Sc3GaB4 (space group P-6m2)
functional: RPA on RPBE's orbitals, for r²SCAN's lowest face
γ_RPA: 1.71 J m⁻²